Calculated properties

| compound | symmetry | method | remark | vibrational free energy at 50 K [meV per atom] | vibrational free energy at 100 K [meV per atom] | vibrational free energy at 200 K [meV per atom] | vibrational free energy at 298 K [meV per atom] | vibrational free energy at 600 K [meV per atom] | vibrational free energy at 1000 K [meV per atom] |
|---|---|---|---|---|---|---|---|---|---|
| monoclinic ordered FeSe1.5S0.5 | Pm | r²SCAN | - | 45 | 43 | 33 | 12 | -91 | -286 |
| tetragonal ZnH2Cl2 | P42/mmc | r2SCAN+rVV10 | At 298 K the displacement of H is too large for harmonic theory to hold | 87 | 83 | 66 | 39 | -82 | -297 |
| rhombohedral IrRuF6 | R-3 | r²SCAN | - | 59 | 57 | 47 | 29 | -65 | -245 |
| orthorhombic SnCu2S3 | Cmc21 | r²SCAN | - | 34 | 30 | 11 | -18 | -151 | -385 |
| rhombohedral BiLaSr2O6 | R-3 | r²SCAN | - | 48 | 45 | 31 | 7 | -104 | -309 |
| cubic FeMg6O8 | Fm-3m | r2SCAN+U | - | 76 | 76 | 71 | 61 | -6 | -149 |
| NaSr2IO6 | P21/c | r²SCAN | - | 62 | 60 | 49 | 30 | -65 | -246 |
| monoclinic MoKSbO5 | P21/c | r²SCAN | - | 61 | 58 | 43 | 20 | -87 | -285 |
| HoVO3 | Pnma | r2SCAN+U | - | 65 | 63 | 54 | 38 | -48 | -217 |
| tetragonal Ni2LiP2 | I4/mmm | r²SCAN | - | 46 | 44 | 33 | 12 | -92 | -289 |
| layered perovskite Ti2Ca3O7 | - | r²SCAN | - | 63 | 62 | 53 | 37 | -49 | -219 |
| monoclinic K2MnF5·H2O | P21/m | r2SCAN+U | - | 95 | 92 | 78 | 56 | -47 | -236 |